Computed values

formula, space group, case, method, remark, result
tetragonal ZrNiP2(100) slab, "P4/nmm, tetragonal", terminated by ZrNiP2 over ZrNiP2, r2SCAN meta-GGA, -, tensile surface stress averaged over directions 1.1 N/m
MgZn2(AsO4)2, P21/c, Mg vacancy, r2SCAN with HSE06 band edges, further charges may be stable, zero phonon line (electron capture at charge -1) 2.57 eV; relaxation energy (electron capture at charge -1) 1.33 eV; mean phonon energy (electron capture at charge -1) 58 meV; lower bound on the Huang Rhys factor (electron capture at charge -1) 22.8; classical barrier to nonradiative capture (electron capture at charge -1) 0.29 eV; emission peak if radiative (electron capture at charge -1) 1.23 eV
orthorhombic Al3Te3I, "Pnma, orthorhombic", -, r2SCAN+rVV10, -, hole mass (along b) 1.9 m_e; hole mass (along c) 7.6 m_e; hole mass (along a) 8.9 m_e
monoclinic NbCl4, "C2/m, monoclinic", -, r2SCAN+rVV10, -, mean on site force constant (Nb) 296 N/m; mean on site force constant (Cl) 106 N/m
monoclinic Hf4Ni2S, "C2/m, monoclinic", -, r2SCAN meta-GGA, -, field gradient Vzz (Ni) 6.80 ×10²¹ V/m²; field gradient's asymmetry (Ni) 0.85; quadrupole coupling size (Ni) 26.6 MHz; highest NQR line (Ni) 14.8 MHz; field gradient Vzz (S) -1.37 ×10²¹ V/m²; field gradient's asymmetry (S) 0.77
Ag3GeF7, Cm, -, r2SCAN meta-GGA, -, largest Pockels coefficient 8.38 pm/V; largest n3r 45.8 pm/V; largest n3r over the permittivity along the field 5.79 pm/V
CdZnS2, Pna21, at 300 K, r2SCAN meta-GGA, -, cubic forces at classical thermal displacements percent of harmonic 22; four phonon percent of heat carrying phonons scattering 19; tunnelling percent of conductivity 1
rhombohedral Sr6YRh(BO3)6, "R-3, rhombohedral", "O vacancy (V_O), 18f (0.01, 0.26, 0.19), growth conditions giving the lowest defect formation energy", r2SCAN with HSE06 band edges, further charges may be stable, formation energy with Fermi level at valence band top (charge +2) -1.48 eV; formation energy with Fermi level at valence band top (charge +1) 0.62 eV; formation energy with Fermi level at valence band top (charge 0) 4.45 eV